Computed values

crystal	space group	method	bulk resistivity times mean free path along the axis where the product is largest [×10⁻¹⁶ Ω m²]
ZnRh5Mg2B2	P4/mbm	r²SCAN	26.2
La3Cu2Si4	C2/m	r²SCAN	51.7